First-principles data

When Ge:Ga (N_Ga = 10^20.64 cm⁻³, T_growth = 900 °C) is calculated with VASP (PBEsol), the log₁₀ of the hole density in cm⁻³ is 20.64 and the log10 of the solid solubility limit in atoms/cm³ is 20.96. We ran VASP (PBEsol) on GaSb doped to 10^20.1 cm⁻³ with zinc, grown at 700 °C in 10^−1 bar of hydrogen with the anion chemical potential a fraction 0.9 of the way from the anion-poor to the anion-rich limit, and subsequently annealed at 400 °C and found that its log₁₀ of the hole density in cm⁻³ is 20.10, its acceptor ionization energy E_A is 0.0105 eV, its log10 of the solid solubility limit in atoms/cm³ is 20.79 and its supersaturation expressed as a chemical potential difference is -0.516 eV. When hexagonal 4H-SiC with Al at a doping level of 10^20.4 cm⁻³ (growth conditions: 2100 °C, anion share 0.8) is calculated with HSE06 defect energies in mass action, the log₁₀ of the hole density in cm⁻³ is 19.54, the log10 of the solid solubility limit in atoms/cm³ is 20.16 and the supersaturation expressed as a chemical potential difference is 0.218 eV. When SnO doped to 10^19.72 cm⁻³ with potassium, grown at 700 °C in 10^−2 bar of hydrogen with the anion chemical potential a fraction 1 of the way from the anion-poor to the anion-rich limit, and subsequently annealed at 250 °C is calculated with VASP (PBEsol) (remark: hydrogen from H2 or its compound with the anion, whichever gives it the lower chemical potential), the log₁₀ of the hole density in cm⁻³ is 19.74, the log10(compensating charge concentration [cm^-3]) is 15.9 and the supersaturation expressed as a chemical potential difference is 0.182 eV. We ran our DFT code (r2SCAN) on hexagonal 4H-SiC with Al at a doping level of 10^18.9 cm⁻³ (growth conditions: 1525 °C, anion share 0) and found that its log₁₀ of the hole density in cm⁻³ is 18.16, its acceptor ionization energy E_A is 0.160 eV and its supersaturation expressed as a chemical potential difference is -0.530 eV. We ran VASP (PBEsol with hybrid band edges) on Na-doped SnS (10^20.2 cm⁻³) grown at 700 °C with an anion share of 0.45 and found that its log₁₀ of the hole density in cm⁻³ is 20.20, its acceptor ionization energy E_A is 0.00140 eV, its log10(compensating charge concentration [cm^-3]) is 17.77, its log10 of the solid solubility limit in atoms/cm³ is 20.41 and its supersaturation expressed as a chemical potential difference is -0.101 eV. When Li-doped ZnTe (10^18.3 cm⁻³) grown at 925 °C with an anion share of 1 is calculated with VASP (PBEsol with hybrid band edges), the log₁₀ of the hole density in cm⁻³ is 18.11, the log10 of the solid solubility limit in atoms/cm³ is 20.95 and the supersaturation expressed as a chemical potential difference is -0.571 eV. We ran our DFT code (r2SCAN) on phosphorus-doped ZnTe containing 10 mol% CdTe, with a dopant concentration of 10^19 cm⁻³, after growth in 10^0 bar of hydrogen at 750 °C and anion share 0.15 followed by annealing at 400 °C and found that its log₁₀ of the hole density in cm⁻³ is 19.00, its acceptor ionization energy E_A is 0.0452 eV, its log10(compensating charge concentration [cm^-3]) is 13.11 and its supersaturation expressed as a chemical potential difference is -0.502 eV.